Computed values

r²SCAN, harmonic, at constant volume gives GaTaO₄ in Pc a harmonic vibrational heat capacity at 298 K calculated with r2SCAN of 108.6 J/(mol K).

r²SCAN, quasi-harmonic to first order, at constant pressure, with the electrons' part, if any gives Sr₂ZnO₂Cl₂ in I4/mmm a constant-pressure heat capacity C_p at 300 K computed with the r2SCAN functional of 163.1 J/(mol K).

PBEsol, quasi-harmonic to first order, at constant pressure, with the electrons' part, if any predicts that Mn₈Be₃B₆ in Cmmm has a PBEsol specific heat at constant pressure at 300 K of 313 J/(mol K).

Experimentally, TaAl3 (I4/mmm) has a linear thermal expansion coefficient of 11.7 10⁻⁶/K. PET-OMAD-S (machine-learned potential) predicts that D022 TaAl₃ has an α_V/3 (300 K) of 13.33 ×10⁻⁶ K⁻¹, a Grüneisen parameter at 300 K of 2.114, a C_p at 300 K of 90.80 J/(mol K) and a third-law entropy at 298.15 K of 100.48 J/(mol K).

PBEsol gives Ga₂AlP₂N in I-4m2 a softest optical mode frequency at q = 0 (negative if unstable) of 108.6 cm-1, an α_V/3 (300 K) of 4.994 ×10⁻⁶ K⁻¹, a Grüneisen parameter at 300 K of 0.776, a C_p at 300 K of 124.38 J/(mol K) and a third-law entropy at 298.15 K of 135.18 J/(mol K).

PET-OMAD-S (machine-learned potential) gives B4As3N in P-43m an α_V/3 (300 K) of 4.438 ×10⁻⁶ K⁻¹, a Grüneisen parameter at 300 K of 0.958, a C_p at 300 K of 132.72 J/(mol K) and a third-law entropy at 298.15 K of 112.72 J/(mol K).

PET-MAD, by thermodynamic integration predicts that A15 Nb₃Bi has a T_m (universal MLIP) of 1469 K, a uMLIP-predicted latent heat of melting of 83.2 kJ/mol and a volume change on fusion calculated with a universal interatomic potential of 17.4 %.

In experiments on CdS (P63mc), the Grüneisen parameter is 0.49 (298 K) and the heat capacity is 47.6 J/(mol K) (300 K). In experiments on CdS (greenockite, P63mc), the standard entropy is 16.8 cal/(mol K) (298.15 K). In experiments on CdS (hexagonal, P63mc), the linear thermal expansion coefficient is 4 10⁻⁶/K (300 K). PBEsol predicts that cubic CdS in F-43m has an α_V/3 (300 K) of 3.745 ×10⁻⁶ K⁻¹, a Grüneisen parameter at 300 K of 0.449, a C_p at 300 K of 46.32 J/(mol K) and a third-law entropy at 298.15 K of 72.48 J/(mol K).